Q: What does r2SCAN give for monoclinic Ca2Pt2Si (C2/c)?
A: The 5d-projected electron count per Pt site in the occupied bands is 9.2, the occupied Pt 5d band centre relative to EF is -3.83 eV, the 3p-projected electron count per Si site in the occupied bands is 3.3 and the occupied Si 3p band centre relative to EF is -3.60 eV.

Task: estimate the r²SCAN+rVV10 result for rhombohedral Sc4Nb20S41 (R3m).
Answer: volumetric mass density 4.35 g cm⁻³, decomposition energy ΔEd (compound minus competing phases) 26 meV atom⁻¹, E_coh per atom 5.72 eV per atom and DOS at EF 0.38 per eV per atom

Task: estimate the r²SCAN+rVV10 result for orthorhombic KEuPSe4 (Pnma).
Answer: effective hole mass parallel to b 31 mₑ

Q: What does r²SCAN shifted to the HSE06 gap give for orthorhombic K3InF4 (Pmn21)?
A: The E_onset (direct absorption, α = 1/μm) is 4.47 eV, the calculated E_onset − Eg is 0.30 eV, the E_onset (direct absorption, α = 10/μm) is 4.48 eV, the linear absorption coefficient (direct transitions, 589 nm) is 0.00 per μm and the ideal solar cell efficiency for a 0.5 μm thick absorber with direct absorption only is 0.0 %.

Q: What does r²SCAN+rVV10 give for Ho2YbSe4 (Pnma)?
A: The 5d-projected electron count per Ho site in the occupied bands is 1.8, the 5d-projected electron count per Yb site in the occupied bands is 1.6, the 4f-projected electron count per Yb site in the occupied bands is 13.8, the 4p-projected electron count per Se site in the occupied bands is 4.7 and the occupied Se 4p band centre relative to EF is -3.83 eV.

Q: What does r2SCAN give for NiZr6Cl15 (Im-3m)?
A: The EFG Vzz (Ni) is 0.00 ×10²¹ V/m², the EFG Vzz (Zr) is -5.28 ×10²¹ V/m², the Zr quadrupolar asymmetry parameter ηQ is 0.00, the magnitude of the Zr quadrupole coupling constant is 22.5 MHz and the highest pure quadrupole resonance frequency of zirconium is 6.74 MHz.

Q: What does r2SCAN give for orthorhombic ThCoGe (Cmcm)?
A: The ε2^inter(0.5 eV) is 50, the ε2^inter(0.75 eV) is 48, the ε2^inter(1 eV) is 47, the ε2^inter(1.25 eV) is 32, the ε2^inter(1.5 eV) is 21 and the ε2^inter(2 eV) is 13.

Task: estimate the PBEsol+D3 result for tetragonal CuIn2AsTe2 (I-4m2).
Answer: E_form -0.14 eV per atom

Q: What does PBEsol give for orthorhombic Ag4InSn2Sb (Pmm2)?
A: The E_form is 0.02 eV per atom.

Task: estimate the r2SCAN result for Ca2UHfN4 (P2/m).
Answer: 6d-projected electron count per U site in the occupied bands 1.9, occupied U 6d band centre relative to EF -4.39 eV, 5f-projected electron count per U site in the occupied bands 2.8, occupied U 5f band centre relative to EF -1.74 eV, 5d-projected electron count per Hf site in the occupied bands 2.0 and occupied Hf 5d band centre relative to EF -4.18 eV

Task: estimate the r²SCAN and r²SCAN+rVV10 result for triclinic ScPSe2S2 (P-1).
Answer: electronic contribution to the dielectric constant 6.14, ionic dielectric constant 3.09, RI 2.48, birefringence δ 0.530, below-gap reflectance 0.181 and electronic polarisability 21.7 Å³ per formula unit

Task: estimate the r2SCAN result for tetragonal Rb3AuBr2 (I4/mmm).
Answer: me* 0.53 mₑ

Task: estimate the r²SCAN+rVV10 result for CsZnInAs2 (C2/m).
Answer: effective hole mass parallel to b 0.22 mₑ, effective mass of holes at 2° to the a-axis 2.6 mₑ and hole eff. mass (2° from ab-plane normal) 8.5 mₑ

Q: What does r2SCAN give for tetragonal Hf2FePdBi2 (I-42d)?
A: The EFG Vzz (Bi) is -10.7 ×10²¹ V/m², the Bi quadrupolar asymmetry parameter ηQ is 0.86, the magnitude of the Bi quadrupole coupling constant is 109 MHz and the highest pure quadrupole resonance frequency of bismuth is 17.0 MHz.

Q: What does r²SCAN+U give for Li6CoCl8 Suzuki phase?
A: The Li RMS displacement per axis at 0 K is 0.106 Å, the Co RMS displacement per axis at 0 K is 0.049 Å and the Cl RMS displacement per axis at 0 K is 0.059 Å.

Q: What does r2SCAN give for La8PdGe5 (I-4)?
A: The 5d-projected electron count per La site in the occupied bands is 2.0, the occupied La 5d band centre relative to EF is -1.81 eV, the 4f-projected electron count per La site in the occupied bands is 0.2, the occupied La 4f band centre relative to EF is -1.29 eV, the 4d-projected electron count per Pd site in the occupied bands is 9.2 and the occupied Pd 4d band centre relative to EF is -3.38 eV.